First-principles data

| formula | method | remark | result |
|---|---|---|---|
| P63/mmc Ti3Al(10-10) on Fm-3m NdTe(100) | r2SCAN+rVV10 | - | interfacial work of separation 2.29 J/m2; minimum distance across the interface d_min 2.75 Å; contact potential difference Φ(Ti3Al) − Φ(NdTe) 0.61 eV |
| AgBr (100) [Fm-3m]/BaZrO3 (100) [Pm-3m] | r2SCAN+rVV10 | - | interfacial work of separation 0.912 J/m2; minimum distance across the interface d_min 2.78 Å; interface dipole 1.70 eV |
| PbS (110) [Fm-3m]/InTaO4 (110) [P2/c] | r2SCAN+rVV10 | - | interfacial work of separation 0.71 J/m2; minimum distance across the interface d_min 2.32 Å; interface dipole -0.36 eV |
| Ag3Sn (001) [Pmmn]/TaTe2 (20-1) [C2/m] | r2SCAN+rVV10 | - | interfacial work of separation 0.61 J/m2; minimum distance across the interface d_min 2.77 Å; contact potential difference Φ(Ag3Sn) − Φ(TaTe2) -0.54 eV |
| Ru (0001) deposited on W-terminated WC (0001) | r2SCAN+rVV10 | - | interfacial work of separation 5.85 J/m2; adhesion energy Wad (capped at twice the metal's surface energy) 5.85 J/m2; wetting angle θ 36.4 degrees; vertical distance across the interface 2.26 Å |
| ZnGeP2 (110) [I-42d]/Rb3AuO (110) [Pm-3m] | r2SCAN+rVV10 | - | interfacial work of separation 0.49 J/m2; minimum distance across the interface d_min 3.40 Å |
| GaP (110) [F-43m]/SrHCl (101) [P4/nmm], coincidence cell 2 | r2SCAN+rVV10 | - | interfacial work of separation 0.604 J/m2; minimum distance across the interface d_min 1.67 Å; interface dipole 0.777 eV |
| P63/mmc Cr2AlC(0001) on Fm-3m YH2(111) | r2SCAN+rVV10 | - | interfacial work of separation 2.84 J/m2; minimum distance across the interface d_min 1.72 Å; contact potential difference Φ(Cr2AlC) − Φ(YH2) 1.83 eV |
| Fm-3m LaH2(111) on I4/mmm TaNi2(110) | r2SCAN+rVV10 | - | interfacial work of separation 2.36 J/m2; minimum distance across the interface d_min 1.98 Å; contact potential difference Φ(LaH2) − Φ(TaNi2) -2.13 eV |
| MoTe2 (0001) [P63/mmc]/MnPS3 (001) [C2/m] | r2SCAN+rVV10 | - | interfacial work of separation 0.299 J/m2; minimum distance across the interface d_min 3.88 Å; interface dipole 0.103 eV |
| Re (0001) [P63/mmc]/NbN (10-10) [P-6m2], coincidence cell 2 | r2SCAN+rVV10 | - | interfacial work of separation 3.68 J/m2; minimum distance across the interface d_min 2.03 Å; contact potential difference Φ(Re) − Φ(NbN) -0.778 eV |
| InP (110) [F-43m]/ZnTe (110) [F-43m] | r2SCAN+rVV10 | - | interfacial work of separation 1.25 J/m2; minimum distance across the interface d_min 2.33 Å; interface dipole -0.0463 eV |
| InGaSb2 (112) [P-4m2] [zincblende (110)]/Gd2O3 (110) [Ia-3] | r2SCAN+rVV10 | - | interfacial work of separation 0.546 J/m2; minimum distance across the interface d_min 2.12 Å; interface dipole 1.18 eV |
| W (110) [Im-3m]/Ba2SnO4 (001) [I4/mmm] | r2SCAN+rVV10 | this method failed a lab check: work of separation | interfacial work of separation 1.08 J/m2 |
| PrMg2 (111) [Fd-3m]/GaN (10-10) [P63mc] | r2SCAN+rVV10 | this method failed a lab check: work of separation | interfacial work of separation 2.70 J/m2 |
| Fm-3m LaSb(100) on I-42d MgGeP2(110) | r2SCAN+rVV10 | this method failed a lab check: work of separation | interfacial work of separation 0.818 J/m2 |
| LaZn (110) [Pm-3m]/Ba2ZnBi2 (011) [Ibam] | r2SCAN+rVV10 | this method failed a lab check: work of separation | interfacial work of separation 1.13 J/m2 |
| KI (100) [Fm-3m]/AuI (001) [P42/ncm] | r2SCAN+rVV10 | - | interfacial work of separation 0.174 J/m2; minimum distance across the interface d_min 3.68 Å; interface dipole 0.0450 eV |
| Zr3Al3C5 (0001) [P63/mmc]/Nb5N6 (0001) [P63/mcm] | r2SCAN+rVV10 | - | interfacial work of separation 2.50 J/m2; minimum distance across the interface d_min 2.08 Å; contact potential difference Φ(Zr3Al3C5) − Φ(Nb5N6) 1.13 eV |
| Pd3Sn (111) [Pm-3m]/Pd (111) [Fm-3m] | r2SCAN+rVV10 | - | interfacial work of separation 3.50 J/m2; minimum distance across the interface d_min 2.75 Å; contact potential difference Φ(Pd3Sn) − Φ(Pd) -0.51 eV |
| Rh (110) [Fm-3m]/BeS (110) [F-43m] | r2SCAN+rVV10 | this method failed a lab check: work of separation | interfacial work of separation 1.79 J/m2 |
| CoB (110) [Pnma]/SnO2 (100) [P42/mnm] | r2SCAN+rVV10 | this method failed a lab check: work of separation | interfacial work of separation 2.43 J/m2 |
| Al (100) [Fm-3m]/Ti2GaN (10-11) [P63/mmc] | r2SCAN+rVV10 | - | interfacial work of separation 2.53 J/m2; minimum distance across the interface d_min 2.07 Å; contact potential difference Φ(Al) − Φ(Ti2GaN) 0.41 eV |
| Ti3AlC2 (0001) [P63/mmc]/Nb2O5 (100) [C2/c] | r2SCAN+rVV10 | this method failed a lab check: work of separation | interfacial work of separation 4.50 J/m2 |
| Au (111) deposited on Li2O (111) | r2SCAN+rVV10 | this method failed a lab check: a work of adhesion's change between two substrates | interfacial work of separation 0.680 J/m2; adhesion energy Wad (capped at twice the metal's surface energy) 0.683 J/m2; wetting angle θ 116 degrees |
| Pca21 HfO2(100) on C2/c BiVO4(010), fit 2 | r2SCAN+rVV10 | - | interfacial work of separation 2.33 J/m2; minimum distance across the interface d_min 2.22 Å; interface dipole 0.128 eV |
| SrPd5 (0001) [P6/mmm]/Cu (100) [Fm-3m], coincidence cell 4 | r2SCAN+rVV10 | - | interfacial work of separation 3.72 J/m2; minimum distance across the interface d_min 2.44 Å; contact potential difference Φ(SrPd5) − Φ(Cu) 0.529 eV |
| bilayer of AlS | r2SCAN+rVV10 | this method failed a lab check: work of separation | work of adhesion 0.228 J/m2 |
| bilayer of TaS2Cl2 | r2SCAN+rVV10 | this method failed a lab check: work of separation | work of adhesion 0.234 J/m2 |
| Pnma PbCl2(100) on Fd-3m Si(110), fit 4 | r2SCAN+rVV10 | - | interfacial work of separation 1.03 J/m2; minimum distance across the interface d_min 2.13 Å; interface dipole 0.257 eV |
| BaBr2 (101) [Pnma]/HfO2 (10-1) [P21/c] | r2SCAN+rVV10 | - | interfacial work of separation 0.74 J/m2; minimum distance across the interface d_min 2.60 Å; interface dipole 0.39 eV |
| TaS2 (0001) [P63/mmc]/BaSnO3 (110) [Pm-3m], coincidence cell 2 | r2SCAN+rVV10 | this method failed a lab check: work of separation | interfacial work of separation 0.558 J/m2 |